## Sr2CdUO6 (P21/c)
r²SCAN results
elastic constant C11: 178 GPa
elastic constant C12: 92.3 GPa
elastic constant C13: 86.2 GPa
elastic constant C22: 180 GPa
elastic constant C23: 87.8 GPa
elastic constant C33: 165 GPa